First-principles data

crystal; symmetry; theory; result
NbKS3; R3m; revPBE; unit cell volume (hexagonal axes, 15 atoms) 376.3 Å³
Zn3Au2CuHf2Sc; Amm2; DFT-r2SCAN; unit cell volume (Z = 2) 308.9 Å³
CuRb4Sb2Cl12; C2/m; r2SCAN+rVV10; unit cell volume (38 atoms) 1064 Å³
magnesium tetraboride (MgB4); Pnma; DFT-r2SCAN; "unit cell volume 177.2 Å³; number of formula units Z 4"
skippenite (Bi2TeSe2); R-3m; r2SCAN+rVV10; "unit cell volume (hexagonal axes) 464.1 Å³; number of atoms in the cell 15; volume per atom 30.94 Å³"
Ag2SrGeS4; Ama2; HSE06+D3; unit cell volume (32 atoms) 679.0 Å³
Sn2Cu4La; I4/mcm; HISS; "unit cell volume 514.3 Å³; number of formula units Z 4"
Al7La12Si; I4/mcm; DFT-r2SCAN; unit cell volume (Z = 4) 2440 Å³
SnB2O3F2; P31m; r2SCAN+rVV10; unit cell volume (8 atoms) 81.76 Å³
Ag4ICl3; Pm-3m; DFT-r2SCAN; "unit cell volume 186.2 Å³; number of formula units Z 1"
lutetium orthotantalate (LuTaO4); P-4m2; PET-OMat-S (machine-learned potential); "unit cell volume (Z = 1) 67.49 Å³; volume per atom 11.25 Å³"
Au8Ge7P9; Pc; DFT-r2SCAN; "unit cell volume 955.7 Å³; number of formula units Z 2; volume per atom 19.91 Å³"
FeNi2Sn2; P3m1; DFT-r2SCAN; unit cell volume (Z = 1) 79.75 Å³
NpCuTlSe3; Cmcm; r2SCAN+rVV10; unit cell volume (Z = 4) 616.3 Å³
CdCs3Te3; C2/m; DFT-PBEsol; "unit cell volume 1207 Å³; number of atoms in the cell 28; volume per atom 43.12 Å³"
Pt2TiCu9; P4/mmm; DFT-PBEsol; "unit cell volume 149.8 Å³; number of atoms in the cell 12"